Calculated properties

r²SCAN gives Ti5Si2Sb [I4/mcm] a single-crystal elastic constant C11 of 291 GPa, a single-crystal elastic constant C12 of 62.5 GPa, a single-crystal elastic constant C13 of 84.0 GPa, a single-crystal elastic constant C33 of 206 GPa, a single-crystal elastic constant C44 of 85.2 GPa and a single-crystal elastic constant C66 of 90.4 GPa.
r²SCAN predicts that HfTiInN [P-3m1] has a single-crystal elastic constant C11 of 289 GPa, a single-crystal elastic constant C12 of 84.4 GPa, a single-crystal elastic constant C13 of 85.5 GPa, a single-crystal elastic constant C33 of 273 GPa, a single-crystal elastic constant C44 of 100 GPa and a single-crystal elastic constant C14 of -5.2 GPa.
r²SCAN predicts that Sr2Pd6P [C2/m] has a single-crystal elastic constant C46 of -8.0 GPa.
r²SCAN predicts that HfScCuS4 [Imma] has a single-crystal elastic constant C44 of 46.6 GPa, a single-crystal elastic constant C55 of 47.8 GPa and a single-crystal elastic constant C66 of 30.0 GPa.
r²SCAN gives AlCo3Fe2 [Cmmm] a single-crystal elastic constant C44 of 158 GPa, a single-crystal elastic constant C55 of 160 GPa and a single-crystal elastic constant C66 of 82.2 GPa.
r²SCAN gives Pb3LiK3O8 [R-3m] a single-crystal elastic constant C11 of 149 GPa, a single-crystal elastic constant C12 of 55.2 GPa, a single-crystal elastic constant C13 of 32.9 GPa, a single-crystal elastic constant C33 of 111 GPa, a single-crystal elastic constant C44 of 28.0 GPa and a single-crystal elastic constant C14 of -6.2 GPa.
r²SCAN gives Co4YCaP4 [P4/mmm] a single-crystal elastic constant C11 of 294 GPa, a single-crystal elastic constant C12 of 56.2 GPa, a single-crystal elastic constant C13 of 75.3 GPa, a single-crystal elastic constant C33 of 188 GPa, a single-crystal elastic constant C44 of 115 GPa and a single-crystal elastic constant C66 of 101 GPa.
r²SCAN predicts that InFe4Ta [F-43m] has a single-crystal elastic constant C11 of 267 GPa, a single-crystal elastic constant C12 of 119 GPa and a single-crystal elastic constant C44 of 107 GPa.
r2SCAN+rVV10 predicts that Y2LaCaTe4 [P2/m] has a single-crystal elastic constant C46 of 24.5 GPa.
r2SCAN+U predicts that V2Mn2O7 [P2_1/c] has a single-crystal elastic constant C44 of 27.1 GPa, a single-crystal elastic constant C55 of 44.3 GPa, a single-crystal elastic constant C66 of 35.6 GPa, a single-crystal elastic constant C15 of 12.7 GPa, a single-crystal elastic constant C25 of 9.7 GPa and a single-crystal elastic constant C35 of 21.2 GPa.
r²SCAN predicts that IrNa4O4 [I4/m] has a single-crystal elastic constant C16 of -8.1 GPa.
r2SCAN+U predicts that CoMoO3(SeO3)·H2O [P-1] has a single-crystal elastic constant C11 of 120 GPa, a single-crystal elastic constant C12 of 42.2 GPa, a single-crystal elastic constant C13 of 46.7 GPa, a single-crystal elastic constant C22 of 98.9 GPa, a single-crystal elastic constant C23 of 44.5 GPa and a single-crystal elastic constant C33 of 114 GPa.
r²SCAN predicts that Ir4Mn [I4/m] has a single-crystal elastic constant C16 of -35.2 GPa.
r²SCAN predicts that CoMnS3 [P-1] has a single-crystal elastic constant C11 of 147 GPa, a single-crystal elastic constant C12 of 44.6 GPa, a single-crystal elastic constant C13 of 33.2 GPa, a single-crystal elastic constant C22 of 148 GPa, a single-crystal elastic constant C23 of 36.1 GPa and a single-crystal elastic constant C33 of 94.4 GPa.
r²SCAN predicts that Ba3V2O8 [R-3m] has a single-crystal elastic constant C11 of 113 GPa, a single-crystal elastic constant C12 of 53.0 GPa, a single-crystal elastic constant C13 of 56.4 GPa, a single-crystal elastic constant C33 of 166 GPa, a single-crystal elastic constant C44 of 37.0 GPa and a single-crystal elastic constant C14 of -5.3 GPa.
r²SCAN gives Zn3RhSc3Ge2 [P-62m] a single-crystal elastic constant C11 of 167 GPa, a single-crystal elastic constant C12 of 58.7 GPa, a single-crystal elastic constant C13 of 87.7 GPa, a single-crystal elastic constant C33 of 160 GPa and a single-crystal elastic constant C44 of 73.2 GPa.
r²SCAN gives Au3Sm10As8O10 [I4/m] a single-crystal elastic constant C16 of -8.6 GPa.
r2SCAN+U and PBEsol+U gives Mo2Ba5O10 [Cc] a single-crystal elastic constant C11 of 109 GPa, a single-crystal elastic constant C12 of 50.1 GPa, a single-crystal elastic constant C13 of 56.9 GPa, a single-crystal elastic constant C22 of 106 GPa, a single-crystal elastic constant C23 of 63.3 GPa and a single-crystal elastic constant C33 of 166 GPa.
r2SCAN+U predicts that MnSeO3 [P2_1/c] has a single-crystal elastic constant C46 of 4.9 GPa.
r²SCAN predicts that BiZnSrF [P4/nmm] (remark: elastically unstable) has a single-crystal elastic constant C11 of 104 GPa, a single-crystal elastic constant C12 of 17.2 GPa, a single-crystal elastic constant C13 of 31.9 GPa, a single-crystal elastic constant C33 of 57.7 GPa, a single-crystal elastic constant C44 of -2.9 GPa and a single-crystal elastic constant C66 of 14.3 GPa.
r²SCAN predicts that CuAgAsO4 [I-4] has a single-crystal elastic constant C16 of 1.5 GPa.
r2SCAN+rVV10 predicts that PtNb2Se2S4 [C2/m] has a single-crystal elastic constant C44 of 26.1 GPa, a single-crystal elastic constant C55 of 13.3 GPa, a single-crystal elastic constant C66 of 12.2 GPa, a single-crystal elastic constant C15 of 6.0 GPa, a single-crystal elastic constant C25 of -0.5 GPa and a single-crystal elastic constant C35 of 7.9 GPa.
r2SCAN+U gives MnCs3O3 [P-1] a single-crystal elastic constant C44 of 14.1 GPa, a single-crystal elastic constant C55 of 16.4 GPa, a single-crystal elastic constant C66 of 12.8 GPa, a single-crystal elastic constant C14 of -1.1 GPa, a single-crystal elastic constant C15 of -3.2 GPa and a single-crystal elastic constant C16 of -0.8 GPa.
r2SCAN+U predicts that Ni3OF5 [Pmn2_1] has a single-crystal elastic constant C11 of 231 GPa, a single-crystal elastic constant C12 of 90.3 GPa, a single-crystal elastic constant C13 of 89.2 GPa, a single-crystal elastic constant C22 of 141 GPa, a single-crystal elastic constant C23 of 116 GPa and a single-crystal elastic constant C33 of 141 GPa.
r2SCAN+rVV10 predicts that GaSe [C2/m] has a single-crystal elastic constant C11 of 35.6 GPa, a single-crystal elastic constant C12 of 21.0 GPa, a single-crystal elastic constant C13 of 15.9 GPa, a single-crystal elastic constant C22 of 102 GPa, a single-crystal elastic constant C23 of 12.6 GPa and a single-crystal elastic constant C33 of 76.2 GPa.
r²SCAN predicts that Sr2InNbO6 [P21/c] has a single-crystal elastic constant C46 of -2.1 GPa.
r2SCAN+U predicts that VNbCa2O6 [P-1] has a single-crystal elastic constant C24 of 15.0 GPa, a single-crystal elastic constant C25 of -9.0 GPa, a single-crystal elastic constant C26 of 1.6 GPa, a single-crystal elastic constant C34 of 8.4 GPa, a single-crystal elastic constant C35 of -4.8 GPa and a single-crystal elastic constant C36 of -16.4 GPa.
r²SCAN gives Bi2AlAu3 [Pm] a single-crystal elastic constant C44 of 26.8 GPa, a single-crystal elastic constant C55 of 26.9 GPa, a single-crystal elastic constant C66 of 36.7 GPa, a single-crystal elastic constant C15 of -6.7 GPa, a single-crystal elastic constant C25 of -14.2 GPa and a single-crystal elastic constant C35 of -1.2 GPa.
r²SCAN predicts that NiFeNb [Imma] has a single-crystal elastic constant C44 of 93.4 GPa, a single-crystal elastic constant C55 of 81.3 GPa and a single-crystal elastic constant C66 of 64.2 GPa.
r2SCAN+rVV10 predicts that C8H13I2NO [P2_1] has a single-crystal elastic constant C46 of 0.0 GPa.
r²SCAN gives Ga5Rh4Nb [P4/mmm] a single-crystal elastic constant C11 of 307 GPa, a single-crystal elastic constant C12 of 137 GPa, a single-crystal elastic constant C13 of 154 GPa, a single-crystal elastic constant C33 of 274 GPa, a single-crystal elastic constant C44 of 92.9 GPa and a single-crystal elastic constant C66 of 67.2 GPa.
r²SCAN predicts that RbKCO3 [C2/c] (remark: elastically unstable) has a single-crystal elastic constant C46 of -3.7 GPa.